Computed values

According to LDA, VTa₃O₁₀ (#6) has a unit cell volume (14 atoms) of 181.3 Å³ and a volume per atom of 12.95 Å³. According to PET-MAD-S 1.6 (machine-learned potential), GaCuAg₂F₆ (#12) has a unit cell volume of 271.9 Å³, a number of formula units Z of 2 and a volume per atom of 13.59 Å³. At the PET-OMat-S (machine-learned potential) level, KNbS3 (Pm-3m) shows a unit cell volume (Z = 1) of 116.9 Å³. According to HSE06, HgPb₅Se₃Te₃ (#156) has a unit cell volume (12 atoms) of 368.7 Å³. At the r2SCAN+rVV10 level, TaCuAg₂Te₄ (#111) shows a unit cell volume (Z = 1) of 237.7 Å³. According to PBEsol, ZnHgCdSe₃ (#20) has a unit cell volume of 633.8 Å³ and a number of formula units Z of 4. At the PET-MAD-S 1.6 (machine-learned potential) level, Cd₂MgTe₃ (#5) shows a unit cell volume (Z = 2) of 371.2 Å³ and a volume per atom of 30.93 Å³. According to r2SCANh, chalcopyrite MgSiN₂ has a unit cell volume of 167.8 Å³, a number of atoms in the cell of 16 and a volume per atom of 10.49 Å³.